Computed values

Q: What does HSE06 give for Sr2YFeO6 in Fm-3m, cubic?
A: The volume of the conventional unit cell is 517.2 Å³ and the number of atoms in the cell is 40.

Q: What does PBE give for Pb2HfTiO6 in P4/mmm, tetragonal?
A: The cell volume is 135.1 Å³ and the number of formula units Z is 1.

Task: estimate the PBE+D3(BJ) result for MoSeTe in R3m, rhombohedral.
Answer: unit cell volume (hexagonal axes, Z = 3) 195.8 Å³

Q: What does TM give for BaMgPt2Al in I-4m2?
A: The cell volume V is 212.6 Å³, the number of formula units Z is 2 and the volume per atom is 21.26 Å³.

Q: What does LAK give for In4Te3 in Pnnm (remark: it relaxed far from the starting structure)?
A: The conventional cell volume (28 atoms) is 1052 Å³.

Task: estimate the r²SCAN+rVV10 result for Ag2EuSiSe4 in I222, orthorhombic.
Answer: volume of the unit cell 385.8 Å³ and number of formula units Z 2

Q: What does r2SCAN give for Tl2MgSiS4 in I-42m?
A: The unit cell volume is 387.5 Å³ and the number of formula units Z is 2.

Q: What does PBEsol give for HfZr2NbO8 in I-4?
A: The unit-cell volume (Z = 2) is 261.5 Å³ and the volume per atom is 10.90 Å³.

Q: What does CHGNet 0.3.0 (machine-learned potential) give for PdNi in R-3m, rhombohedral?
A: The unit cell volume (hexagonal axes, Z = 3) is 80.38 Å³.

Task: estimate the PET-OMat-S (machine-learned potential) result for ordered AgAl0.5In0.5Se2 in C2, monoclinic.
Answer: cell volume V 433.6 Å³ and number of atoms in the cell 16

Q: What does r2SCAN give for GaAl2As3 in Imm2, orthorhombic?
A: The cell volume V is 274.0 Å³ and the number of formula units Z is 2.

Task: estimate the optB88-vdW result for Mg3SnSe4 in Cmmm.
Answer: volume of the conventional unit cell (16 atoms) 371.6 Å³

Task: estimate the r²SCAN+rVV10 result for Cs2RbRuCl6 in Fm-3m.
Answer: unit-cell volume 1248 Å³ and number of formula units Z 4

Task: estimate the r2SCAN result for Ag3VS3Te in R3m, rhombohedral.
Answer: volume of the conventional unit cell (hexagonal axes) 666.0 Å³ and number of atoms in the cell 24

Task: estimate the r2SCAN result for Fe5Ni3 in Cmmm, orthorhombic.
Answer: volume of the unit cell (Z = 2) 182.2 Å³ and volume per atom 11.39 Å³

Task: estimate the MS2 result for CuPt2Zn in I-4m2, tetragonal.
Answer: conventional cell volume (Z = 2) 109.4 Å³

Q: What does r2SCAN give for RbKCa2Sb2 in P4mm, tetragonal?
A: The unit cell volume is 241.9 Å³, the number of formula units Z is 1 and the volume per atom is 40.32 Å³.

Task: estimate the SevenNet-0+D3(BJ) (machine-learned potential) result for K5Na3O4 in Imm2, orthorhombic.
Answer: conventional cell volume 506.8 Å³ and number of formula units Z 2

Q: What does PET-OMat-S (machine-learned potential) give for Sr2NiWS6 in Fm-3m, cubic?
A: The unit cell volume is 836.5 Å³ and the number of atoms in the cell is 40.

Q: What does r2SCAN give for Tb5Ge3C in P63/mcm, hexagonal?
A: The unit cell volume (Z = 2) is 409.5 Å³ and the volume per atom is 22.75 Å³.

Task: estimate the PBE result for VCrSi4 in P2.
Answer: conventional cell volume (Z = 3) 222.1 Å³

Task: estimate the PET-MAD-S 1.6 (machine-learned potential) result for ScSe2 in C2/m, monoclinic.
Answer: unit cell volume 295.1 Å³, number of formula units Z 4 and volume per atom 24.59 Å³

Q: What does r2SCAN give for Mg2CoH7 in Fm-3m, cubic?
A: The cell volume is 262.0 Å³ and the number of atoms in the cell is 40.

Q: What does PBE give for GaAl2BN4 in Fmm2, orthorhombic?
A: The unit cell volume is 616.9 Å³, the number of atoms in the cell is 64 and the volume per atom is 9.639 Å³.